## PtZnIn4 (P4/mmm, tetragonal)
DFT (r2SCAN) results
ratio of absorption cross-section to particle volume for a small sphere suspended in water at wavelengths of 400 to 700 nm: 11 μm²/μm³
ratio of absorption cross-section to particle volume for a small sphere suspended in water at wavelengths of 700 to 1350 nm: 3.7 μm²/μm³

## AgCuHgSiSe4 (I-4, tetragonal)
hybrid DFT (HSE06) results
ΔHf: -0.39 eV atom⁻¹

## ThHf2N4 (Pnma, orthorhombic)
r2SCAN+rVV10 results
rigidity modulus: 114 GPa
Young's modulus of elasticity: 291 GPa

## SrInBF6 (P1), sheet, 1 layer
rVV10 results
cleavage energy Ecl: 0.22 J/m²

## AlB2N3 (C2/m, monoclinic)
DFT (LDA) results
calculated lowest direct band-gap energy E_dir: 2.930 eV

## Zn6S3Se2Te (Cm, monoclinic), point defect P(S) (site 2 of 3), 1 in 9
DFT (r2SCAN) results
substitution energy E_sub: 2.12 eV

## Sr3La2As4 (Pnma, orthorhombic)
DFT (r2SCAN) results
magnetization M: 0.00 μB per atom

## ordered Ba0.25Ca0.75Al2 (P3m1, trigonal)
DFT (r2SCAN) results
width of the hyperbolic frequency range: 0.00 eV
interband ε2 averaged over 800–2500 nm: 46

## BiFeO3 (R3m, rhombohedral)
r2SCAN+U results
principal component of the electric field gradient at the oxygen site: -4.48 ×10²¹ V/m²
EFG asymmetry parameter η at the O site: 0.31
magnitude of the O quadrupole coupling constant: 2.77 MHz
highest O NQR frequency: 0.817 MHz

## Sc2Pt9Au (P4/mmm, tetragonal)
DFT (r2SCAN) results
ε2 at 3 eV excluding the intraband (Drude) term: 15
ε2 at 5 eV excluding the intraband (Drude) term: 8.4

## AgCuPO4 (P2_1/c, monoclinic)
r2SCAN and HSE06 results
ε∞: 3.51
ionic permittivity: 5.87
refractive index: 1.87
birefringence Δn: 0.100
reflectance in the transparent region below the gap: 0.092
electronic polarizability: 8.90 Å³ per formula unit

## TiTa2Be9 (R-3m)
DFT (r2SCAN) results
occupation n_3d per Ti atom: 2.7
EF-referenced center of mass of the occupied Ti 3d partial DOS: -1.35 eV
occupation n_5d per Ta atom: 3.8
EF-referenced center of mass of the occupied Ta 5d partial DOS: -1.75 eV

## Na4AgI5 (R-3m)
hybrid DFT (HSE06) results
V/N: 33.0 Å^3/atom

## Be(H2PO2)2 (P41212), self-trapped electron
r2SCAN+rVV10 results
barrier height for site-to-site hopping: 0.53 eV

## Y2Au2Sn3 (Cmcm)
DFT (r2SCAN) results
ratio of absorption cross-section to particle volume for a small sphere suspended in water at wavelengths of 400 to 700 nm: 14 μm²/μm³
ratio of absorption cross-section to particle volume for a small sphere suspended in water at wavelengths of 700 to 1350 nm: 3.9 μm²/μm³

## ScWN3 (P2_1/m, monoclinic), point defect W(Sc), in equilibrium with the phases into which the crystal would decompose
r2SCAN with HSE06 band edges results
formation energy at the VBM for charge state +3: -3.48 eV
formation energy at the VBM for charge state +2: -1.93 eV
formation energy at the VBM for charge state +1: -0.18 eV
formation energy at the VBM for charge state 0: 2.15 eV
formation energy at the VBM for charge state -1: 4.27 eV

## tetragonal rutile SnO2, nearest-neighbor F(O)–N(O) pair
hybrid DFT (HSE06) results
net spin moment at charge +1: 1 μ_B
net spin moment at charge 0: 0 μ_B

## Ca2MgO3 (P-3m1, trigonal)
ωB97X results
calculated band gap: 10.86 eV

## Mg4TiN4 (P-1, triclinic), point defect Li(Mg), site 2i at 0.24 0.98 0.09
hybrid DFT (HSE06) results
remark: further charges may be stable
acceptor level (0/−) above Ev: 0.64 eV
acceptor level (0/−) below Ec: 2.14 eV

## NbRh2 (Cmmm)
DFT (PBEsol) results
V/N: 14.7 Å^3/atom

## C12H13B2N (P-1)
r2SCAN+rVV10 results
principal component of the electric field gradient at the nitrogen site: -2.02 ×10²¹ V/m²
EFG asymmetry parameter η at the N site: 0.11
magnitude of the N quadrupole coupling constant: 1.00 MHz
highest N NQR frequency: 0.777 MHz

## AlAs
DFT (r2SCAN) results
specific heat capacity at 300 K: 0.432 J g⁻¹ K⁻¹

## Lu4Zr3O12 (P1)
DFT (r2SCAN) results
hole Fröhlich coupling constant: 8.1
Fröhlich α for electrons: 6.0

## PbZrO4 (I4_1md, tetragonal)
DFT (r2SCAN) results
B/G ratio: 2.47
longitudinal sound velocity vL: 6.07 km s⁻¹
transverse elastic wave velocity vt: 3.11 km s⁻¹
average sound velocity: 3.49 km s⁻¹
Debye temperature (ΘD): 437 K
minimum lattice thermal conductivity: 1.2 W/mK